When the (101) surface of HfPdSi (space group Pnma) is calculated with r2SCAN, the surface energy is 2.35 J/m2. We ran r2SCAN on NaLa2OsO6 (space group P21/c) (at 300 K) and found that its lattice thermal conductivity within one 100 nm grain (a) is 2.3 W/(m K), its lattice thermal conductivity within one 100 nm grain (b) is 2.1 W/(m K) and its lattice thermal conductivity within one 100 nm grain (c) is 2.2 W/(m K).